Simulation summary

We ran r²SCAN+U on BaCu2(AsO4)2 (P-1, #2) and found that its mean combined spin moment of each Cu atom and the polarization it induces is 1 Bohr magnetons.
We ran DFT-r2SCAN on Mg3PdIn3 (P63/mmc) and found that its bulk resistivity times mean free path along the axis where the product is largest is 16.0 ×10⁻¹⁶ Ω m².